* Al7BN8 in Cm: r²SCAN shifted to the HSE06 gap E_onset (direct absorption, α = 1/μm) 5.21 eV, calculated absorption onset relative to the band gap 0.13 eV, E_onset (direct absorption, α = 10/μm) 6.43 eV, coefficient of direct absorption for 589 nm light 0.00 per μm, η_max of an ideal 0.5 μm thick solar cell (direct transitions only) 0.0 %
* MnCo4Ni8 in C2/m, monoclinic: DFT-r2SCAN μ_Mn 3.43 μB
* Tl2PO3 in Pbca: DFT-r2SCAN distance to the convex hull 35 meV/atom, atomization energy per atom 4.32 eV atom⁻¹, theoretical density 7.18 g/cm^3, formation enthalpy with spin-orbit coupling -1.587 eV atom⁻¹
* C8H10N8O2 in P21/c: r²SCAN+rVV10 distance to the convex hull 240 meV/atom, atomization energy per atom 4.74 eV atom⁻¹, theoretical density 1.64 g/cm^3
* GeAs2S2Te2 in R3m, rhombohedral: rVV10 average volume per atom 25.4 Å³ per atom
* R-3m Bi2Te2S(0001) on Cmcm NaAlF4(010): r²SCAN+rVV10 separation work 0.214 J/m2, shortest film–substrate distance 3.28 Å, interface dipole 0.153 eV
* ZrTa2C2 in Immm, orthorhombic: DFT-r2SCAN heat of formation -0.77 eV atom⁻¹
* Po3Bi2, sheet: DFT (LDA) ionization potential (IP) 5.05 eV
* YNiC2 in Amm2: DFT-r2SCAN ε2^inter(0.5 eV) 3.8, ε2^inter(0.75 eV) 4.5, ε2^inter(1 eV) 5.2, ε2^inter(1.25 eV) 6.7, ε2^inter(1.5 eV) 11, ε2^inter(2 eV) 16
* Sr2N2Br in C2/c: DFT-r2SCAN distance to the convex hull 3 meV/atom, atomization energy per atom 4.16 eV atom⁻¹, theoretical density 4.42 g/cm^3
* CoNiGe4 in Fmmm, orthorhombic, neutral germanium self-interstitial (Ge_i), 24-atom supercell: DFT-PBEsol density of electronic states g(E) within roughly 0.4 eV on either side of the Fermi level 0.435 states/eV per atom
* La2Ir5Cu5 in Pmmm: DFT-r2SCAN mean Bader effective charge QB of La 1.67 e, mean Bader effective charge QB of Ir -0.71 e, mean Bader effective charge QB of Cu 0.04 e
* Ca5Sn2As6 in Pbam, orthorhombic: r²SCAN+rVV10 average volume per atom 25.5 Å³ per atom
* Co2ZnSi in Fm-3m: DFT-r2SCAN unscreened free-carrier plasma energy ħω_p 4.72 eV, lowest-energy plasmon 20.27 eV, αs (opaque sample) 47 %, luminous transmittance of a 10 nm thick film 29 %, interband ε2 averaged over 800–2500 nm 22
* CuCo2Fe3(PO4)6 in R3: r²SCAN+U Nv at 300 K 3.6e+20 per cm³, splitting between the top valence band and the next same-spin band 0.01 eV, absolute VBM↑–VBM↓ separation 0.02 eV
* SiH4Te in Amm2, orthorhombic: r²SCAN+rVV10 Te 5p-band center vs. VBM (occupied states) -1.66 eV
* CoPTe in Pca21: DFT-r2SCAN average volume per atom 16.7 Å³ per atom
* SrFe6Ge6 in P6/mmm, hexagonal: DFT-r2SCAN strontium electric field gradient (Vzz) -0.56 ×10²¹ V/m², electric field gradient asymmetry η at the strontium nucleus 0.00, magnitude of the Sr quadrupole coupling constant 4.14 MHz, highest Sr NQR frequency 0.690 MHz, iron electric field gradient (Vzz) -2.85 ×10²¹ V/m², electric field gradient asymmetry η at the iron nucleus 0.95
* Na2Ga2O2SSe in Pm, monoclinic: optB88-vdW harmonic mean of the directional hole effective masses 0.691 m_e
* c-In2O3, hafnium-vacancy pair (Hf_In–V_In): DFT-HSE06 (remark: the host may rearrange around Hf_In–v_In(+1)) metastable E(1+/0) - E_VBM 1.90 eV, metastable E_CBM - E(1+/0) 0.70 eV
* Li3Mn(PO4)2 in C2/c, monoclinic: r²SCAN+U distance to the convex hull 19 meV/atom, theoretical density 3.18 g/cm^3
* TiMnSi in Pnma, orthorhombic, double counting: fixed, bands: pbesol, kelvin: 600: PBEsol+DMFT at 600 K with a fixed double counting, paramagnetic DMFT gap in the paramagnetic phase 0.0 eV, largest dynamically screened local magnetic moment along a single axis in the paramagnetic phase (DMFT) 1.70 μB, largest single-axis instantaneous local moment from dynamical mean-field theory 2.52 μB
* Si3B4O12 in C2, monoclinic: r²SCAN+rVV10 heat of formation -2.76 eV atom⁻¹
* YAgSe2 in P2_12_12_1, orthorhombic, (001) surface, 20.4-Å-thick slab: EV93 surface ionization potential (IP) 5.48 eV
* NbAsS in Immm, orthorhombic, uniaxial strain ∥ [001]: +3%, transverse dimensions constant: SevenNet-0 (machine-learned potential) lowest zone-center optical phonon frequency (negative if imaginary) 73.02 cm^-1
* Rb2LiCdBr5 in Cmc2_1, orthorhombic: r²SCAN+rVV10 VB1–VB2 splitting 0.00 eV
* C9H6O8Pb2 in P-1, triclinic: r²SCAN+rVV10 elastic modulus c45 5.3 GPa, elastic modulus c46 -2.2 GPa, elastic modulus c56 0.0 GPa
* Li4Cu3FeO8 in R-3m, rhombohedral: r²SCAN+U distance to the convex hull 27 meV/atom, theoretical density 4.79 g/cm^3
* Sr2Pd3PtAs4 in P-4m2, tetragonal: DFT-r2SCAN heat of formation -0.82 eV atom⁻¹
* Sr2Ir4SnAs3 in P-4m2, tetragonal: DFT-r2SCAN mean atoms-in-molecules (AIM) basin volume for Sr 17.0 Å³, mean atoms-in-molecules (AIM) basin volume for Ir 22.4 Å³, mean atoms-in-molecules (AIM) basin volume for Sn 17.4 Å³, mean atoms-in-molecules (AIM) basin volume for As 17.7 Å³
* La7AuBr12 in P-1, triclinic: r²SCAN+rVV10 heat of formation -1.91 eV atom⁻¹
* CeMoBO6 in P2_1/c, monoclinic: r²SCAN+U elastic modulus c44 49.2 GPa, elastic modulus c55 33.1 GPa, elastic modulus c66 22.7 GPa, elastic modulus c15 6.2 GPa, elastic modulus c25 7.7 GPa, elastic modulus c35 -3.5 GPa